K2IrF6 (space group P-3m1) was studied in DFT (r2SCAN), where its highest phonon frequency equals 613 cm-1, its mean phonon frequency equals 232 cm-1, its Debye temperature of the mean phonon frequency equals 444 K, its widest phonon gap equals 80 cm-1, its zero point energy equals 43.1 meV/atom and its isochoric specific heat at 298 K equals 0.510 J/(g K).
Within r2SCAN+rVV10, Sb8Te9 (space group R-3m) (remark: may be too low, without LO-TO splitting) is found to have a highest phonon frequency of 179 cm-1.
monoclinic BaSeF (space group C2/m) was studied in r2SCAN+rVV10, where its highest phonon frequency equals 327 cm-1, its highest longitudinal phonon frequency at gamma equals 326 cm-1, its mean phonon frequency equals 148 cm-1, its Debye temperature of the mean phonon frequency equals 283 K, its widest phonon gap equals 38 cm-1 and its zero point energy equals 27.5 meV/atom.
Na4Al3Si3O12 (space group P-43n) was studied in DFT (r2SCAN) (remark: may be too low, without LO-TO splitting), where its highest phonon frequency equals 1073 cm-1.
orthorhombic magnesium tin nitride was studied in DFT (r2SCAN), where its highest phonon frequency equals 720 cm-1, its highest longitudinal phonon frequency at gamma equals 720 cm-1, its mean phonon frequency equals 392 cm-1, its Debye temperature of the mean phonon frequency equals 752 K, its widest phonon gap equals 87 cm-1 and its zero point energy equals 72.9 meV/atom.
Within DFT (r2SCAN), NASICON-type KSn2P3O12 is found to have a highest phonon frequency of 1232 cm-1, a highest longitudinal phonon frequency at gamma of 1232 cm-1, a mean phonon frequency of 483 cm-1, a Debye temperature of the mean phonon frequency of 927 K, a widest phonon gap of 353 cm-1 and a zero point energy of 89.9 meV/atom.
tetragonal InPd2Zr2Sb (space group I-42d) was studied in DFT (r2SCAN), where its highest phonon frequency equals 212 cm-1, its highest longitudinal phonon frequency at gamma equals 212 cm-1, its mean phonon frequency equals 150 cm-1, its Debye temperature of the mean phonon frequency equals 287 K, its widest phonon gap equals 0 cm-1 and its zero point energy equals 27.9 meV/atom.
cubic potassium hydride (KH) (space group Fm-3m) was studied in DFT (r2SCAN), where its highest phonon frequency equals 798 cm-1, its highest longitudinal phonon frequency at gamma equals 798 cm-1, its mean phonon frequency equals 352 cm-1, its Debye temperature of the mean phonon frequency equals 676 K, its widest phonon gap equals 330 cm-1 and its zero point energy equals 65.5 meV/atom.
triclinic SrH4P2O6 (space group P-1) was studied in r2SCAN+rVV10, where its highest phonon frequency equals 3301 cm-1, its highest longitudinal phonon frequency at gamma equals 3301 cm-1, its mean phonon frequency equals 791 cm-1, its Debye temperature of the mean phonon frequency equals 1518 K, its widest phonon gap equals 1187 cm-1 and its zero point energy equals 147.2 meV/atom.
thiospinel Co2ZnS4 was studied in DFT (r2SCAN), where its highest phonon frequency equals 419 cm-1, its mean phonon frequency equals 275 cm-1, its Debye temperature of the mean phonon frequency equals 528 K, its widest phonon gap equals 0 cm-1, its zero point energy equals 51.1 meV/atom and its isochoric specific heat at 298 K equals 0.479 J/(g K).
Within DFT (r2SCAN), half-Heusler BiPtDy (remark: may be too low, without LO-TO splitting) is found to have a highest phonon frequency of 147 cm-1.
Within DFT (r2SCAN), tetragonal ScCoSr2PO3 (space group P4/nmm) is found to have a highest phonon frequency of 762 cm-1, a mean phonon frequency of 272 cm-1, a Debye temperature of the mean phonon frequency of 521 K, a widest phonon gap of 62 cm-1, a zero point energy of 50.5 meV/atom and an isochoric specific heat at 298 K of 0.471 J/(g K).
tetragonal Hf2Mg2BaO7 (space group I4/mmm) was studied in DFT (r2SCAN), where its highest phonon frequency equals 819 cm-1, its highest longitudinal phonon frequency at gamma equals 759 cm-1, its mean phonon frequency equals 327 cm-1, its Debye temperature of the mean phonon frequency equals 628 K, its widest phonon gap equals 70 cm-1 and its zero point energy equals 60.9 meV/atom.
Ho(TeO3)Cl (space group Pnma) was studied in DFT (r2SCAN), where its highest phonon frequency equals 852 cm-1, its highest longitudinal phonon frequency at gamma equals 852 cm-1, its mean phonon frequency equals 289 cm-1, its Debye temperature of the mean phonon frequency equals 555 K, its widest phonon gap equals 133 cm-1 and its zero point energy equals 53.8 meV/atom.
Within r2SCAN+rVV10, hexagonal PtSrSb (space group P-6m2) is found to have a highest phonon frequency of 201 cm-1, a mean phonon frequency of 106 cm-1, a Debye temperature of the mean phonon frequency of 203 K, a widest phonon gap of 40 cm-1, a zero point energy of 19.7 meV/atom and an isochoric specific heat at 298 K of 0.180 J/(g K).
Within DFT (r2SCAN), rhombohedral ZrYN2 (space group R-3m) is found to have a highest phonon frequency of 542 cm-1, a mean phonon frequency of 322 cm-1, a Debye temperature of the mean phonon frequency of 618 K, a widest phonon gap of 123 cm-1, a zero point energy of 59.9 meV/atom and an isochoric specific heat at 298 K of 0.386 J/(g K).
tetragonal Al2TeS2 (space group I41md) was studied in r2SCAN+rVV10, where its highest phonon frequency equals 503 cm-1, its highest longitudinal phonon frequency at gamma equals 503 cm-1, its mean phonon frequency equals 251 cm-1, its Debye temperature of the mean phonon frequency equals 482 K, its widest phonon gap equals 23 cm-1 and its zero point energy equals 46.7 meV/atom.
Within r2SCAN+rVV10, tetragonal Cd4TeSeS2 (space group I-42m) is found to have a highest phonon frequency of 282 cm-1, a highest longitudinal phonon frequency at gamma of 278 cm-1, a mean phonon frequency of 142 cm-1, a Debye temperature of the mean phonon frequency of 272 K, a widest phonon gap of 43 cm-1 and a zero point energy of 26.3 meV/atom.
trigonal ScAgP2S6 (space group P-31c) was studied in r2SCAN+rVV10, where its highest phonon frequency equals 603 cm-1, its highest longitudinal phonon frequency at gamma equals 599 cm-1, its mean phonon frequency equals 256 cm-1, its Debye temperature of the mean phonon frequency equals 491 K, its widest phonon gap equals 111 cm-1 and its zero point energy equals 47.6 meV/atom.
monoclinic W2SnO8 (space group P2/c) was studied in DFT (r2SCAN), where its highest phonon frequency equals 977 cm-1, its highest longitudinal phonon frequency at gamma equals 977 cm-1, its mean phonon frequency equals 412 cm-1, its Debye temperature of the mean phonon frequency equals 790 K, its widest phonon gap equals 83 cm-1 and its zero point energy equals 76.6 meV/atom.
La3AgGeTe7 (space group P63) was studied in r2SCAN+rVV10, where its highest phonon frequency equals 246 cm-1, its highest longitudinal phonon frequency at gamma equals 246 cm-1, its mean phonon frequency equals 105 cm-1, its Debye temperature of the mean phonon frequency equals 202 K, its widest phonon gap equals 50 cm-1 and its zero point energy equals 19.5 meV/atom.
Within DFT (r2SCAN), orthorhombic LaOSe (space group Cmce) is found to have a highest phonon frequency of 488 cm-1, a highest longitudinal phonon frequency at gamma of 487 cm-1, a mean phonon frequency of 200 cm-1, a Debye temperature of the mean phonon frequency of 383 K, a widest phonon gap of 41 cm-1 and a zero point energy of 37.1 meV/atom.
TaF5 (space group C2/m) was studied in r2SCAN+rVV10, where its highest phonon frequency equals 755 cm-1, its highest longitudinal phonon frequency at gamma equals 753 cm-1, its mean phonon frequency equals 305 cm-1, its Debye temperature of the mean phonon frequency equals 585 K, its widest phonon gap equals 129 cm-1 and its zero point energy equals 56.7 meV/atom.
Within r2SCAN+rVV10, triclinic Bi2CaF12 (space group P-1) is found to have a highest phonon frequency of 617 cm-1, a highest longitudinal phonon frequency at gamma of 617 cm-1, a mean phonon frequency of 264 cm-1, a Debye temperature of the mean phonon frequency of 506 K, a widest phonon gap of 122 cm-1 and a zero point energy of 49.1 meV/atom.
BeTe (space group R-3m) was studied in r2SCAN+rVV10, where its highest phonon frequency equals 515 cm-1, its highest longitudinal phonon frequency at gamma equals 488 cm-1, its mean phonon frequency equals 256 cm-1, its Debye temperature of the mean phonon frequency equals 491 K, its widest phonon gap equals 193 cm-1 and its zero point energy equals 47.6 meV/atom.
Pt2SnSe6 (space group C2/m) was studied in r2SCAN+rVV10, where its highest phonon frequency equals 240 cm-1, its mean phonon frequency equals 159 cm-1, its Debye temperature of the mean phonon frequency equals 305 K, its widest phonon gap equals 0 cm-1, its zero point energy equals 29.6 meV/atom and its isochoric specific heat at 298 K equals 0.216 J/(g K).
chalcopyrite cadmium silicon arsenide (space group I-42d) was studied in DFT (r2SCAN), where its highest phonon frequency equals 408 cm-1, its highest longitudinal phonon frequency at gamma equals 399 cm-1, its mean phonon frequency equals 196 cm-1, its Debye temperature of the mean phonon frequency equals 375 K, its widest phonon gap equals 134 cm-1 and its zero point energy equals 36.4 meV/atom.
orthorhombic CuYBaS3 (space group Cmcm) was studied in DFT (r2SCAN), where its highest phonon frequency equals 333 cm-1, its highest longitudinal phonon frequency at gamma equals 333 cm-1, its mean phonon frequency equals 173 cm-1, its Debye temperature of the mean phonon frequency equals 333 K, its widest phonon gap equals 14 cm-1 and its zero point energy equals 32.3 meV/atom.
hexagonal V3Sr5O13 (space group P63/m) was studied in DFT (r2SCAN), where its highest phonon frequency equals 909 cm-1, its highest longitudinal phonon frequency at gamma equals 906 cm-1, its mean phonon frequency equals 340 cm-1, its Debye temperature of the mean phonon frequency equals 653 K, its widest phonon gap equals 357 cm-1 and its zero point energy equals 63.3 meV/atom.
Within DFT (r2SCAN), hexagonal Zn6Pr2Ge3 (space group P-62m) is found to have a highest phonon frequency of 250 cm-1, a mean phonon frequency of 137 cm-1, a Debye temperature of the mean phonon frequency of 264 K, a widest phonon gap of 16 cm-1, a zero point energy of 25.5 meV/atom and an isochoric specific heat at 298 K of 0.295 J/(g K).
Within r2SCAN+U, InVF3 (space group Pm-3m) is found to have a highest phonon frequency of 502 cm-1, a highest longitudinal phonon frequency at gamma of 492 cm-1, a mean phonon frequency of 194 cm-1, a Debye temperature of the mean phonon frequency of 373 K, a widest phonon gap of 74 cm-1 and a zero point energy of 36.1 meV/atom.
ZrV2O7 (space group Pa-3) was studied in DFT (r2SCAN), where its highest phonon frequency equals 1047 cm-1, its mean phonon frequency equals 388 cm-1, its Debye temperature of the mean phonon frequency equals 744 K, its widest phonon gap equals 217 cm-1, its zero point energy equals 72.2 meV/atom and its isochoric specific heat at 298 K equals 0.603 J/(g K).